Simulation summary

We ran r²SCAN+rVV10 on orthorhombic Cs2LiBi in No. 63 and found that its E_form is -0.58 eV per atom.
We ran r²SCAN on La5In4Al in P4/mmm and found that its product of resistivity and electron mean free path along the least favourable axis is 47.8 ×10⁻¹⁶ Ω m².